First-principles data

Be2Li2O3 (space group C2/m, no. 12) was studied in DFT-PBEsol, where its unit-cell volume equals 112.4 Å³ and its number of atoms in the cell equals 14.

Within DFT-PBEsol, Rh3IrCr4 (space group I4/mmm, no. 139) is found to have a unit-cell volume (Z = 2) of 200.1 Å³.

Sn2VTa (space group I4mm, no. 107) was studied in HISS, where its cell volume equals 163.4 Å³ and its number of formula units Z equals 2.

Within r2SCAN+rVV10, AgCuIBr (space group R3m) is found to have a unit-cell volume (hexagonal axes) of 310.4 Å³ and a number of atoms in the cell of 12.

Within HSEsol, TiAu2 (space group I4/mmm) is found to have a volume of the unit cell of 98.46 Å³ and a number of formula units Z of 2.

Within MACE-MPA-0 (machine-learned potential), AuKP2 (space group Cm, no. 8) is found to have a volume of the unit cell (8 atoms) of 216.7 Å³.

Within PET-OMat-S (machine-learned potential), YScIn4As5N (space group P3m1, no. 156) is found to have a cell volume V of 333.5 Å³, a number of atoms in the cell of 12 and a volume per atom of 27.79 Å³.

CdHg7S6Te2 (space group P3m1) was studied in PET-OMat-S (machine-learned potential), where its cell volume equals 467.1 Å³, its number of formula units Z equals 1 and its volume per atom equals 29.19 Å³.

zinc-blende GaSb (space group F-43m, no. 216) was studied in DFT-PBE, where its unit cell volume equals 239.9 Å³ and its number of formula units Z equals 4.

Within DFT-HSE06, MnScCsCl6 (space group P312, no. 149) is found to have a unit cell volume (9 atoms) of 295.4 Å³.

Within DFT-PBE, Ta2ScCs2O8 (space group P4/mmm, no. 123) is found to have a unit cell volume (Z = 1) of 227.8 Å³.

Within r2SCAN+rVV10, TlCl (space group Pm-3m) is found to have a unit cell volume of 54.60 Å³, a number of formula units Z of 1 and a volume per atom of 27.30 Å³.

Cd3V6C4 (space group P-31m, no. 162) was studied in DFT-r2SCAN, where its unit cell volume equals 324.5 Å³, its number of formula units Z equals 2 and its volume per atom equals 12.48 Å³.

Within DFT-HSE06, In4PN3 (space group Cm) is found to have a unit cell volume (16 atoms) of 283.3 Å³.

AgTlGeCl6 (space group P312) was studied in SevenNet-l3i5 (machine-learned potential), where its unit cell volume equals 271.7 Å³ and its number of atoms in the cell equals 9.

LiTlZnSe2 (space group P3m1) was studied in DFT-r2SCAN, where its unit cell volume equals 120.1 Å³ and its number of atoms in the cell equals 5.

Within AM05, Al4Ta2Sc (space group I4/mmm, no. 139) is found to have a volume of the unit cell of 244.0 Å³, a number of formula units Z of 2 and a volume per atom of 17.43 Å³.

Within DFT-r2SCAN, CuCo2Ge3 (space group Pnma, no. 62) is found to have a unit-cell volume of 322.8 Å³ and a number of formula units Z of 4.

Zn5S2Se2Te (space group I-4m2) was studied in Stillinger-Weber (force field), where its cell volume V equals 457.3 Å³ and its number of formula units Z equals 2.

Au3Cs2S2Cl (space group R-3m, no. 166) was studied in DFT-PBE, where its conventional cell volume (hexagonal axes) equals 856.1 Å³, its number of atoms in the cell equals 24 and its volume per atom equals 35.67 Å³.

Within DFT-PBE, ZrMn4Al8 (space group I4/mmm) is found to have a unit cell volume (Z = 2) of 375.4 Å³.

CdNa2O2 (space group I4_1/acd, no. 142) was studied in DFT-r2SCAN, where its volume of the conventional unit cell equals 567.6 Å³ and its number of atoms in the cell equals 40.

Within DFT-HSE06, Sn3Ga3Au2CuZr3 (space group P-1, no. 2) is found to have a cell volume (Z = 1) of 225.7 Å³.

Ga4In3P7 (space group R3m, no. 160) was studied in GFN1-xTB (tight binding), where its volume of the conventional unit cell (hexagonal axes, Z = 3) equals 1000 Å³.

Within r2SCAN+U, CrNa2RbF6 (space group P2_1/c, no. 14) is found to have a unit cell volume of 291.6 Å³, a number of atoms in the cell of 20 and a volume per atom of 14.58 Å³.

W2NbTaSi4C8 (space group Cm, no. 8) was studied in DFT-r2SCAN, where its volume of the unit cell equals 379.6 Å³ and its number of atoms in the cell equals 32.

InAgLi2Cl6 (space group R3, no. 146) was studied in optB88-vdW, where its unit cell volume (hexagonal axes, 30 atoms) equals 658.5 Å³.

PbSnSi4Ge6 (space group Cm, no. 8) was studied in DFT-PBEsol, where its unit cell volume equals 569.4 Å³ and its number of formula units Z equals 2.

Within DFT-r2SCAN, ZnSrO2 (space group P-4m2, no. 115) is found to have a cell volume of 55.88 Å³ and a number of atoms in the cell of 4.

Within MACE-MPA-0 (machine-learned potential), Ti2HfC3 (space group P-3m1, no. 164) is found to have a cell volume of 66.19 Å³ and a number of atoms in the cell of 6.

TeS3 (space group R-3c) was studied in DFT-HSE06, where its volume of the conventional unit cell (hexagonal axes, Z = 6) equals 496.6 Å³.

GeSiO4 (space group Pnc2) was studied in PET-MAD-S 1.6 (machine-learned potential), where its cell volume equals 100.6 Å³ and its number of atoms in the cell equals 12.